| Compound | Space group | Functional | Unscreened plasma energy of free electrons [eV] | Least unscreened plasma energy over polarisations [eV] | Lowest plasmon [eV] | Plasmonic quality −ε1/ε2 at 633 nm | Sunlight absorbed by an opaque piece [%] | Daylight through a 10 nm film [%] |
|---|---|---|---|---|---|---|---|---|
| MgHfRh2Ga2 | P-3m1 | r²SCAN | 5.86 | 4.80 | 16.34 | 0.23 | 36 | 28 |